Simulation summary

At the r2SCAN meta-GGA level, Ca$_2$CuAg (P2$_1$/m) shows a worst-axis ρ$_{0λ}$ of 18.6 ×10⁻¹⁶ Ω m².
At the r²SCAN+U level, NiMn$_2$TiO$_6$ (R3) shows a total magnetic moment per atom of 0.0 Bohr magnetons per atom.
At the r2SCAN meta-GGA level, La$_2$Zn$_2$In (Cmmm) shows an optical absorption per unit volume of a small spherical particle in water between 400 and 700 nm of 20 μm²/μm³ and an optical absorption per unit volume of a small spherical particle in water between 700 and 1350 nm of 6.2 μm²/μm³.
At the EAM (force field) level, TiCoAl (I4mm) (-1.5% strain applied along the [001] axis) (remark: doubtful: it relaxed to a cell whose proportions differ from the given one's by over 8%) shows an average volume per atom of 15 Å³/atom.
According to r2SCAN meta-GGA, Ce3Ni4Si4 (Immm) has a nearest-neighbour bond length d(Ni–Si) of 2.29 Å, a nearest-neighbour bond length d(Ce–Ni) of 3.04 Å and a nearest-neighbour bond length d(Ce–Si) of 3.05 Å.
At the r2SCAN meta-GGA level, the (010) surface of BaRh2In5 (Immm) (ending in 2 In over BaRh2In) shows a surface energy σ of 0.9 J/m^2.
According to r2SCAN meta-GGA, V3Sb2S6 (P63/mcm) (remark: without LO-TO splitting) has a highest phonon wavenumber at q = 0 (without LO–TO splitting) of 456 cm-1.
At the r2SCAN meta-GGA level, SrCu$_2$As$_2$ (P4/nmm) shows a N(E$_F$) of 0.33 per eV per atom.